Simulation summary

With r²SCAN, we obtain for CsCl-type CaPd in Pm-3m a unit cell volume of 43.02 Å³ and a number of atoms in the cell of 2.
With EAM (force field), we obtain for A15 iron a unit cell volume of 93.35 Å³ and a number of atoms in the cell of 8.
With PET-OMat-S (machine-learned potential), we obtain for sodium indate in No. 166 a unit cell volume (hexagonal axes) of 154.9 Å³, a number of formula units Z of 3 and a volume per atom of 12.91 Å³.
Calculations on BiNbSe4 in No. 65 with PET-OMat-S (machine-learned potential) yield a unit cell volume (12 atoms) of 345.6 Å³.